BaAlBO4 (space group P6_3, #173) / DFT (r2SCAN) / cell volume 177.9 Å³ / number of atoms in the cell 14 / volume per atom 12.71 Å³
TlSbSe2 (space group P21/c) / DFT (r2SCAN) / cell volume (16 atoms) 476.8 Å³
Ta4VC2N3 (space group P3m1, #156) / mBEEF / unit-cell volume 104.6 Å³ / number of atoms in the cell 10
Mn2O3 (space group I4/m, #87) / DFT (r2SCAN) / cell volume V 488.0 Å³ / number of formula units Z 8
Ti3V2CrN6 (space group C2/m) / SevenNet-0 (machine-learned potential) / volume of the conventional unit cell (Z = 2) 219.7 Å³ / volume per atom 9.155 Å³
Sn3GeO8 (space group P2, #3) / DFT (PBEsol) / unit-cell volume 135.1 Å³ / number of formula units Z 1
SrPd2Ga (space group R-3m, #166) / DFT (LDA) / conventional cell volume (hexagonal axes) 246.7 Å³ / number of atoms in the cell 12
TaS2 (space group R-3m) / vdW-DF-cx / unit-cell volume (hexagonal axes, Z = 6) 339.7 Å³